Computed values

[r2SCAN] LaScPd4 in Cmcm: EFG tensor eigenvalue Vzz for La = -12.7 ×10²¹ V/m², electric field gradient asymmetry η at the lanthanum nucleus = 0.40, La quadrupolar coupling constant CQ (absolute value) = 63.3 MHz, position of the highest-frequency peak in the lanthanum NQR spectrum = 13.3 MHz, EFG tensor eigenvalue Vzz for Sc = -0.57 ×10²¹ V/m², electric field gradient asymmetry η at the scandium nucleus = 0.97
[r2SCAN+rVV10] C4H12N2O9SU in C2/m, no. 12: EFG tensor eigenvalue Vzz for U = 101 ×10²¹ V/m², electric field gradient asymmetry η at the uranium nucleus = 0.10, EFG tensor eigenvalue Vzz for S = -3.64 ×10²¹ V/m², electric field gradient asymmetry η at the sulfur nucleus = 0.06, S quadrupolar coupling constant CQ (absolute value) = 6.11 MHz, position of the highest-frequency peak in the sulfur NQR spectrum = 3.06 MHz